{"compound": "rhombohedral MnNiF6", "space_group": "R-3", "method": "r²SCAN", "lowest Γ-point phonon frequency excluding acoustic modes (imaginary reported as negative) [cm^-1]": 142.7}
{"compound": "rhombohedral cadmium metagermanate", "space_group": "R-3", "system": "on the lattice of ZnGeO3", "method": "r²SCAN", "lowest Γ-point phonon frequency excluding acoustic modes (imaginary reported as negative) [cm^-1]": 135.8, "average high-frequency dielectric constant": 3.956, "static refractive index n(0) averaged over directions": 1.989, "ne − no": -0.039}
{"compound": "LaFeCoB2", "space_group": "I-4m2", "system": "neutral Fe vacancy, 25-atom cell", "method": "r²SCAN", "average outward relaxation of the first-neighbor shell around the defect [Å]": 0.076, "largest atomic shift in the host crystal [Å]": 0.097}
{"compound": "cubic NpMn2", "space_group": "Fd-3m", "method": "r²SCAN", "Np 6d PDOS per atom integrated over occupied states": 3.0, "centre of gravity of the occupied Np 6d states with respect to the Fermi energy [eV]": -2.21, "Np 5f PDOS per atom integrated over occupied states": 4.2, "centre of gravity of the occupied Np 5f states with respect to the Fermi energy [eV]": -0.77, "Mn 3d PDOS per atom integrated over occupied states": 5.7, "centre of gravity of the occupied Mn 3d states with respect to the Fermi energy [eV]": -2.29}
{"compound": "monoclinic CsAlF4·2H2O", "space_group": "C2/c", "method": "r²SCAN", "H 1s PDOS per atom integrated over occupied states": 0.4, "H 1s-band center vs. VBM (occupied states) [eV]": -6.09, "F 2p PDOS per atom integrated over occupied states": 5.7, "F 2p-band center vs. VBM (occupied states) [eV]": -1.52}
{"compound": "tetragonal FeCo2AlC", "space_group": "P4/mmm", "method": "r²SCAN", "largest spin magnetic moment in an atom-centered sphere [μB]": 1.76}
{"compound": "trigonal BaSrCu2Sb2", "space_group": "P-3m1", "method": "r2SCAN+rVV10", "density of states at the Fermi level with spin-orbit coupling [per eV per atom]": 0.08}
{"compound": "tetragonal CuMg14ZnO16", "space_group": "P4/mmm", "method": "r²SCAN", "magnetization M [μB per atom]": 0.0}